r²SCAN with HSE06 band edges gives a fluorine-site vacancy in Rb$_{2}$PdF$_{6}$ (No. 225) (in the growth limit that most favours this defect) an E$_{f}$(q = 0, E$_{F}$ = E$_{VBM}$) of 0.71 eV and an E$_{f}$(q = -1, E$_{F}$ = E$_{VBM}$) of 5.04 eV. r²SCAN+rVV10 with HSE06 band edges predicts that Mn on In's site in Ag2In2Te3S (C2) has an acceptor ionization energy (0/-) of 0.18 eV and a (0/-) level's depth below the conduction band minimum of 0.88 eV. r2SCAN meta-GGA gives Sc$_{3}$O$_{5}$ (No. 1) a ΔE$_{f}$ of -3.5 eV per atom. r2SCAN meta-GGA predicts that CoMnB (Fmmm) has a unit-cell parameter a of 4.192 Å, a cell parameter along the b axis of 7.196 Å, a unit-cell parameter c of 7.034 Å, a ρ$_{calc}$ of 7.806 g/cc, an avg. NN distance r$_{NN}$ of 2.134 Å and a mean bond length at the Mn site for 15-fold coordination of 2.476 Å.